First-principles data

Formula & Space group & Case & Theory & Remark & Result \\
\hline
TiSe$_{2}$ (titanium(IV) selenide) & R$\bar{3}$m & two-dimensional (2D) nanosheet, thickness of 2 layers & HSE06+D3(BJ) & - & work function 5.29 eV \\
RbTlCaCl$_{4}$ & I4mm & - & HSE06 & - & calculated VBM–CBM gap 5.48 eV \\
SiGeS$_{4}$ & I$\bar{4}$ & ε$_{biax}$ = -2% in the (100) plane & r2SCAN & - & CBM effective mass 0.86 m0 \\
CrSiO₃ & No. 15 & - & r2SCAN+U & - & CBM effective mass 2.60 m0 \\
KBSe3 & Cc & - & r2SCAN+SOC & - & valence-band spin-splitting energy 4 meV; spin splitting of the conduction band 51 meV \\
CsScS$_{2}$ & R3m & - & MACE-MPA-0 (machine-learned potential) & - & volume 26.4 A^3/atom \\
Ge3N4 & P31c & Pd on Ge's site & the study of a defect (r2SCAN, along one configuration coordinate) & - & FWHM of the defect emission band at 300 K 0.54 eV; defect electron-phonon coupling strength (Huang-Rhys S) 10.9 \\
Rb$_{2}$AgF$_{3}$ & C2/c & - & r2SCAN & - & distance to the convex hull 51 meV atom⁻¹; cohesive energy of the solid 3.43 eV/atom; calculated density 4.29 g/cm^3 \\
YScGa & P4/nmm & - & HSE06 & - & volume 24.3 A^3/atom \\
RhPt3 & Cmmm & - & r2SCAN & - & net magnetization 0.49 μ_B/atom \\
Pd$_{3}$Pt & I4/mmm & - & HSE06 & - & volume 14.9 A^3/atom \\
CrZn$_{3}$Se$_{4}$ & P$\bar{4}$3m & alternating spin-up and spin-down (111) planes & PBEsol & - & D(E) averaged from about 0.4 eV below to about 0.4 eV above E$_{F}$ 0.484 states/eV per atom; largest atomic spin magnetic moment 3.151 μB; E − E(FM start) 3.76 meV per Cr atom \\
TlCaPS4 & P21/m & - & r2SCAN+rVV10 & - & hole effective mass along the b axis 0.61 m0; m$_{h}$* (7° from c*) 3.9 m0; hole effective mass at 7° from the a axis 6.1 m0 \\
Rb$_{2}$YScTe$_{4}$ & P2/m & Rb vacancy ($\mathrm{V_{Rb}}$), Wyck. 1a, frac. coords. 0 0 0, most defect-favoring growth limit & r2SCAN+rVV10 with HSE06 band edges & further charges may be stable & formation energy at the VBM for charge state 0 0.71 eV; formation energy at the VBM for charge state -1 0.81 eV \\
Zn$_{4}$InGaO$_{7}$ & P6$_{3}$/mmc & - & r2SCAN & without LO-TO splitting & highest optical phonon frequency at Γ 639 cm-1 \\
orthorhombic-II hafnium dioxide & - & O self-interstitial ($\mathrm{O_{i}}$) & r2SCAN with HSE06 band edges & - & zero-phonon line for hole capture in charge state -2 3.19 eV; classical nonradiative hole-trapping barrier (defect charge -2 before capture) 0.09 eV \\
Ti$_{2}$SiC & P4/mmm & uniaxial strain ∥ [100]: +1% & r2SCAN & without LO-TO splitting & highest optical phonon frequency at Γ 538 cm-1 \\
HfTe$_{5}$(010) [Cmcm]/Sr$_{2}$PdO$_{3}$(001) [Immm] interface & - & - & r2SCAN+rVV10 & - & shortest nearest-neighbor distance across the interface 3.20 Å; interface dipole potential step ΔV 1.62 eV \\
Tm(SeO$_{3}$)Cl & Pnma & - & r2SCAN & - & specific heat at constant volume at 298 K 0.362 J g⁻¹ K⁻¹ \\
InGa2CrS6 & C2/c & at 300 K & r2SCAN & - & phonon thermal conductivity 2.2 W/(m·K); isotopically pure κ$_{ph}$ 2.2 W/(m·K); lattice thermal conductivity at a crystallite size of 100 nm 1.2 W/(m·K); thermal diffusivity α (lattice only) 1.2 mm²/s; ρc_v 1.82 MJ/(m³ K); anharmonic phonon linewidth as a percentage of phonon frequency (weighted by heat capacity) 4.0 \\
NbIrZn & P-62m & - & r2SCAN & metallic, and in good metals electrons carry most of the heat & K/G 2.90; longitudinal sound velocity 5.02 km s⁻¹; transverse sound velocity 2.44 km s⁻¹; average sound speed v$_{avg}$ 2.74 km s⁻¹; Debye characteristic temperature 330 K; κ$_{min}$ 0.90 W/(m·K) \\
NaSrMnBr5 & C2/c & - & r2SCAN+U+rVV10 & - & distance to the convex hull 101 meV atom⁻¹; calculated density 3.41 g/cm^3 \\
CaAu$_{3}$Al$_{7}$ & R$\bar{3}$c & - & r2SCAN & - & ω$_{p}$ 3.78 eV; rms electron group velocity at E$_{F}$ 4.98 ×10⁵ m/s; figure of merit ρ$_{0λ}$ 18.4 ×10⁻¹⁶ Ω m²; lowest Drude plasma frequency 3.19 eV; maximum Drude plasma frequency 4.04 eV; resistivity–mean free path product along the best axis 16.6 ×10⁻¹⁶ Ω m² \\
Pb$_{4}$ZrTi$_{3}$O$_{12}$ (PZT 25/75) & I4mm & - & r2SCAN & - & Pb root mean square displacement (1D RMSD) at 0 K 0.036 Å; Zr root mean square displacement (1D RMSD) at 0 K 0.033 Å; Ti root mean square displacement (1D RMSD) at 0 K 0.040 Å; O root mean square displacement (1D RMSD) at 0 K 0.061 Å \\